DFT results

r²SCAN gives SiPN3 [Cc] a unit cell volume (Z = 4) of 224.4 Å³.

r²SCAN predicts that PdNi3SiGe3 [Pm] has a unit cell volume (8 atoms) of 109.5 Å³ and a volume per atom of 13.68 Å³.

MACE-MPA-0 (machine-learned potential) predicts that La7Ac [Fm-3m] has a unit cell volume of 1213 Å³, a number of formula units Z of 4 and a volume per atom of 37.90 Å³.

r²SCAN gives Ba4Ir3O18Sr2Ta3 [#164] a unit cell volume of 394.5 Å³, a number of atoms in the cell of 30 and a volume per atom of 13.15 Å³.